DFT results

L21-AlTiNi2 by r²SCAN -> unit-cell volume (Z = 4) 199.9 Å³, volume per atom 12.49 Å³
rhombohedral PtPdTe3 [R-3] by r2SCAN+rVV10 -> unit-cell volume (hexagonal axes, Z = 6) 740.4 Å³, volume per atom 24.68 Å³
tetragonal In6Ni4La [I-42m] by r²SCAN -> unit-cell volume (22 atoms) 430.4 Å³
tetragonal RbBrF4 [I4/mcm] by r2SCAN+rVV10 -> unit-cell volume 454.1 Å³, number of atoms in the cell 24
monoclinic Ga4Zn3Ag [C2/m] by r²SCAN -> unit-cell volume (Z = 2) 267.8 Å³
hexagonal Al3Cu2La [P6/mmm] by GGA-PBEsol -> unit-cell volume (Z = 1) 103.7 Å³
rhombohedral H3B7O9 [R3] by GGA-PBE -> unit-cell volume (hexagonal axes) 1581 Å³, number of atoms in the cell 57
monoclinic ordered Si1.5Ge0.5C [Pm] by PET-OMat-S (machine-learned potential) -> unit-cell volume (12 atoms) 162.0 Å³, volume per atom 13.50 Å³
orthorhombic Pb2Hf [Cmcm] by GGA-PBEsol -> unit-cell volume 292.4 Å³, number of formula units Z 4
Ag3AsO3 [R3c] by MACE-MPA-0 (machine-learned potential) -> unit-cell volume (hexagonal axes) 617.4 Å³, number of formula units Z 6, volume per atom 14.70 Å³
ilmenite-type NbNaO3 [R-3] by GGA-PBEsol -> unit-cell volume (hexagonal axes) 384.0 Å³, number of formula units Z 6
NbCuB4 [P6/mmm] by r²SCAN -> unit-cell volume 54.36 Å³, number of formula units Z 1
cubic spinel Ga2ZnO4 by vdW-DF3-opt2 -> unit-cell volume 590.8 Å³, number of formula units Z 8
tetragonal GeSi4C5 [I-4] by GFN1-xTB (tight binding) -> unit-cell volume 229.2 Å³, number of formula units Z 2
rhombohedral ZrLa2MgO6 [R-3] by MACE-MPA-0 (machine-learned potential) -> unit-cell volume (hexagonal axes) 406.2 Å³, number of formula units Z 3
WMoRu6 [P-6m2] by r2SCAN+D3(BJ)+SOC -> unit-cell volume 110.9 Å³, number of formula units Z 1
triclinic WRb2ClF6 [P1] by r2SCAN+U -> unit-cell volume (Z = 1) 222.3 Å³
kagome FeGe by r²SCAN -> unit-cell volume (Z = 3) 88.02 Å³
Ca2Sr2SiGe [P-4m2] by SevenNet-0 (machine-learned potential) -> unit-cell volume 203.1 Å³, number of formula units Z 1, volume per atom 33.86 Å³
hexagonal Mg2SbTe2 [P63/mmc] by PBE+D3(BJ) -> unit-cell volume (10 atoms) 271.9 Å³
tetragonal Sn4O5 [I4/m] by r²SCAN -> unit-cell volume (Z = 2) 288.9 Å³, volume per atom 16.05 Å³
Na4HgAs2 [R-3m] by r2SCAN+rVV10 -> unit-cell volume (hexagonal axes, 21 atoms) 579.8 Å³, volume per atom 27.61 Å³
tetragonal FeIrScB2 [I-4m2] by r²SCAN -> unit-cell volume 114.6 Å³, number of formula units Z 2
ideal β-cristobalite GeO2 [Fd-3m] by DFT-LDA -> unit-cell volume 491.8 Å³, number of atoms in the cell 24
orthorhombic MnBaSb2 [Imm2] by r²SCAN -> unit-cell volume 499.8 Å³, number of formula units Z 4
ZrWC2 [P-6m2] by PET-OMAD-S (machine-learned potential) -> unit-cell volume 46.31 Å³, number of atoms in the cell 4
hexagonal Al3Au2PtZr3 [P-62m] by r²SCAN -> unit-cell volume 164.1 Å³, number of formula units Z 1
Na3SbO3 [I-43m] by SevenNet-l3i5 (machine-learned potential) -> unit-cell volume 890.4 Å³, number of atoms in the cell 56, volume per atom 15.90 Å³
monoclinic AuAgCl4 [C2/c] by optB86b-vdW -> unit-cell volume (Z = 4) 596.4 Å³, volume per atom 24.85 Å³
Re2Ru3Os2Ir5 [Amm2] by r²SCAN -> unit-cell volume 337.2 Å³, number of formula units Z 2, volume per atom 14.05 Å³
rhombohedral Mn5Si [R32] by SevenNet-0 (machine-learned potential) -> unit-cell volume (hexagonal axes) 199.0 Å³, number of formula units Z 3
orthorhombic CuSiSe2I [Pmn21] by r2SCAN+D4 -> unit-cell volume 255.5 Å³, number of atoms in the cell 10, volume per atom 25.55 Å³